{"compound": "IrCr₂", "space_group": "Fd3̄m, no. 227", "method": "AM05", "unit cell volume [Å³]": 286.2, "number of atoms in the cell": 24}
{"compound": "GaSc₃N", "space_group": "P6₃/mmc, no. 194", "method": "LDA", "volume of the conventional unit cell [Å³]": 162.1, "number of formula units Z": 2}
{"compound": "CrMnCoGe", "space_group": "F-43m", "method": "r²SCAN", "conventional cell volume (16 atoms) [Å³]": 195.8}
{"compound": "Ta₁₀Ba₁₀O₂₁N₉", "space_group": "Pmmm, no. 47", "method": "r²SCAN", "volume of the conventional unit cell [Å³]": 690.5, "number of atoms in the cell": 50, "volume per atom [Å³]": 13.81}
{"compound": "ilmenite cadmium metastannate", "space_group": "R3̄, no. 148", "method": "r²SCAN", "unit cell volume (hexagonal axes) [Å³]": 390.0, "number of atoms in the cell": 30}
{"compound": "Co₂GeSi", "space_group": "Pmn2₁, no. 31", "method": "GGA-PBEsol", "cell volume V [Å³]": 95.70, "number of formula units Z": 2}
{"compound": "Be₈Ru₃Ti", "space_group": "P3m1, no. 156", "method": "r²SCAN", "volume of the conventional unit cell [Å³]": 116.0, "number of atoms in the cell": 12}
{"compound": "cubic perovskite calcium ferrate(IV)", "method": "HSE", "unit-cell volume [Å³]": 53.46, "number of formula units Z": 1}
{"compound": "ScAl2Ge2", "space_group": "P-3m1", "method": "r²SCAN", "cell volume V [Å³]": 95.80, "number of atoms in the cell": 5}
{"compound": "Hf3Co2Cu3", "space_group": "P-62m", "method": "GGA-PBEsol", "unit cell volume [Å³]": 119.4, "number of formula units Z": 1}
{"compound": "In₂CuV", "space_group": "P4/mmm, no. 123", "method": "GGA-PBEsol", "volume of the unit cell (4 atoms) [Å³]": 66.00}
{"compound": "Ru3VO6", "space_group": "R3", "method": "rev-vdW-DF2", "remark": "doubtful", "unit-cell volume (hexagonal axes, Z = 3) [Å³]": 306.0}
{"compound": "LiHo(CN2)2", "space_group": "C2/m", "method": "r2SCAN+rVV10", "volume of the conventional unit cell [Å³]": 197.9, "number of formula units Z": 2}
{"compound": "GaCa₂GeAs", "space_group": "P2₁/m, no. 11", "method": "GGA-PBEsol", "unit cell volume (Z = 2) [Å³]": 248.7, "volume per atom [Å³]": 24.87}
{"compound": "Zr2V3Ir", "space_group": "R-3m", "method": "r²SCAN", "unit cell volume (hexagonal axes) [Å³]": 297.2, "number of formula units Z": 3}
{"compound": "AlAg₂Sc₂", "space_group": "Cmmm, no. 65", "method": "r²SCAN", "unit cell volume [Å³]": 193.1, "number of formula units Z": 2, "volume per atom [Å³]": 19.31}
{"compound": "ZrYGe₂", "space_group": "Pmn2₁, no. 31", "method": "r2SCAN+rVV10", "volume of the unit cell (Z = 2) [Å³]": 163.8}
{"compound": "AlB2-type yttrium diboride", "space_group": "P6/mmm, no. 191", "method": "PET-OMat-S (machine-learned potential)", "unit cell volume [Å³]": 36.27, "number of atoms in the cell": 3}
{"compound": "BaAl2O4", "space_group": "P21/m", "method": "r²SCAN", "unit cell volume (14 atoms) [Å³]": 167.5}
{"compound": "SrCaYAgSe4", "space_group": "P2/m", "method": "B1WC", "unit cell volume (8 atoms) [Å³]": 202.8, "volume per atom [Å³]": 25.35}
{"compound": "ZrGe₂SiO₈", "space_group": "Amm2, no. 38", "method": "rigid-ion Morse (force field)", "volume of the conventional unit cell (Z = 4) [Å³]": 482.7}
{"compound": "Al₃Cu", "space_group": "Pmmn, no. 59", "method": "PET-OMAD-S (machine-learned potential)", "cell volume [Å³]": 117.6, "number of formula units Z": 2, "volume per atom [Å³]": 14.70}
{"compound": "YBiRuO6", "space_group": "P-31c", "method": "r²SCAN", "volume of the unit cell (Z = 2) [Å³]": 241.0}
{"compound": "Au₃Na₂KP₂", "space_group": "R3̄m, no. 166", "method": "rev-vdW-DF2", "unit cell volume (hexagonal axes, Z = 3) [Å³]": 558.6}
{"compound": "CrNi₂S₄", "space_group": "Imma, no. 74", "method": "r²SCAN", "cell volume [Å³]": 445.8, "number of atoms in the cell": 28}
{"compound": "InSc₃YN₅", "space_group": "R3m, no. 160", "method": "GGA-PBEsol", "cell volume V (hexagonal axes) [Å³]": 360.9, "number of formula units Z": 3, "volume per atom [Å³]": 12.03}
{"compound": "HgNi₅", "space_group": "Cmmm, no. 65", "method": "r²SCAN", "remark": "doubtful", "unit-cell volume [Å³]": 144.6, "number of atoms in the cell": 12, "volume per atom [Å³]": 12.05}
{"compound": "HfTiSr₂O₆", "space_group": "I4/m, no. 87", "method": "MACE-MPA-0 (machine-learned potential)", "conventional cell volume [Å³]": 261.7, "number of formula units Z": 2, "volume per atom [Å³]": 13.08}
{"compound": "Al₆Co₆Ti", "space_group": "P6/mmm, no. 191", "method": "GGA-PBEsol", "unit cell volume (Z = 1) [Å³]": 162.5}
{"compound": "In₃Zr₈Mg₂Na₂N₄", "space_group": "P3m1, no. 156", "method": "GGA-PBEsol", "cell volume V [Å³]": 358.9, "number of formula units Z": 1}
{"compound": "rock-salt SiC", "space_group": "Fm-3m", "method": "GGA-PBEsol", "volume of the conventional unit cell [Å³]": 65.50, "number of atoms in the cell": 8, "volume per atom [Å³]": 8.188}
{"compound": "indium orthovanadate", "space_group": "Cmmm, no. 65", "method": "rSCAN", "cell volume V (12 atoms) [Å³]": 134.7}